{"formula": "tetragonal TiHf2Mg", "sg": "P4/mmm", "xc": "mBEEF", "cell volume V [Å³]": 81.71, "number of atoms in the cell": 4}
{"formula": "tetragonal Al2Pd3Sc", "sg": "P4/mmm", "xc": "DFT-r2SCAN", "unit cell volume [Å³]": 92.10, "number of formula units Z": 1}